Computed values

When IrAsTe (space group P213) is calculated with PET-OMAD-S (machine-learned potential), the lowest optical phonon frequency at Γ (imaginary shown as negative) is 92.65 cm-1, the mean coefficient of linear thermal expansion at T = 300 K is 7.341 ppm/°C, the Grüneisen parameter at 300 K is 1.586, the constant-pressure heat capacity at 300 K is 71.22 J/(mol K) and the S_298.15 is 96.96 J/(mol K).
We ran DFT (r2SCAN) on Mg6Y2La (space group P6/mmm, #191) and found that its ΔE_hull is 41 meV/atom, its cohesive energy is 2.58 eV per atom, its density of states at the Fermi level is 0.78 per eV per atom, its unrenormalized Sommerfeld coefficient γ_0 is 16.56 mJ/(mol K²) and its D_calc is 3.15 g/cm^3.
We ran DFT (r2SCAN) on BiIn2Zn2 (space group P4/mbm, #127) and found that its ΔE_hull is 161 meV/atom, its cohesive energy is 1.88 eV per atom, its density of states at the Fermi level is 0.36 per eV per atom, its unrenormalized Sommerfeld coefficient γ_0 is 4.20 mJ/(mol K²), its D_calc is 8.11 g/cm^3 and its formation energy with SOC is 0.128 eV per atom.
When Mo8V3Sc9Ge4Si12 (space group Pm, #6) (element: Ge) is calculated with a learned potential, harmonic, on a structure that the potential relaxed and DFT didn't, the upper-to-lower edge frequency ratio of the lowest phonon band gap (machine-learning potential, 1 if no gap) is 1.03, the zero-point energy from a machine-learned potential is 47.8 meV/atom, the S_vib (298 K, MLIP) is 828 J/(mol K), the average vibrational frequency of Ge from a machine-learning potential is 215 cm-1 and the MLIP-predicted per-axis RMS thermal displacement of Ge atoms at 298 K is 0.060 angstrom.
When B2 cobalt aluminide (CoAl) (sheared by +1.5% between the [001] and [110] axes) is calculated with PBEsol+DMFT, the Sommerfeld coefficient γ is 2.138 mJ/(mol K²).
We ran DFT (r2SCAN) on ZnLa4Ge3 (space group Pmm2, #25) and found that its ΔE_hull is 89 meV/atom, its cohesive energy is 4.41 eV per atom, its density of states at the Fermi level is 0.47 per eV per atom, its unrenormalized Sommerfeld coefficient γ_0 is 8.80 mJ/(mol K²) and its D_calc is 6.37 g/cm^3.
When CuIrY2 (space group P21/m, #11) is calculated with DFT (r2SCAN), the ΔE_hull is 0.0 meV/atom, the cohesive energy is 5.45 eV per atom, the density of states at the Fermi level is 0.77 per eV per atom, the unrenormalized Sommerfeld coefficient γ_0 is 7.28 mJ/(mol K²), the D_calc is 8.39 g/cm^3 and the formation energy with SOC is -0.627 eV per atom.
When V3BiAg2S6 (space group P-62m, #189) is calculated with DFT (r2SCAN), the ΔE_hull is 72 meV/atom, the cohesive energy is 4.11 eV per atom, the density of states at the Fermi level is 0.40 per eV per atom, the unrenormalized Sommerfeld coefficient γ_0 is 11.2 mJ/(mol K²), the D_calc is 5.84 g/cm^3 and the formation energy with SOC is -0.793 eV per atom.